ZrNbSe$_{4}$ (P2/m), freestanding sheet, 1 layer by rVV10 (remark: doubtful) → work function 5.19 eV
Tm2Mn3Si5 (P4/mnc), (110) surface, ending in Mn over Si by r2SCAN meta-GGA → work function 3.97 eV